First-principles data

## monoclinic SnGe<sub>5</sub>N<sub>8</sub> (Pm)
PET-OMat-S (machine-learned potential) results
conventional cell volume (14 atoms): 187.6 Å³

## tetragonal Nb<sub>2</sub>IrRh intermetallic (P4/mmm)
WC results
conventional cell volume (4 atoms): 62.16 Å³